According to HSE, SrNi2Al9 (P6/mmm, #191) has a calculated E_gap of 0.00 eV.